A neutral zinc vacancy defect (Vac$_{\mathrm{Zn}}$) in Ag$_2$O$_4$SiZn (space group I$\bar{4}$) (μ_Zn at the Zn-rich limit) was studied in r²SCAN, where its unrelaxed formation energy equals 6.45 eV and its change of net moment equals 2 μB.
Within BEEF-vdW, Mo$_5$W$_{11}$ (space group Pm) is found to have a volume of 16 Å³ per atom.